DFT results

orthorhombic BaUSi2O8 (No. 63)
functional: r2SCAN (on a learned potential's structures, which DFT didn't relax again where its forces were small, with any size correction from that potential's own relaxations)
migration barrier for interstitial Cu: 0.33 eV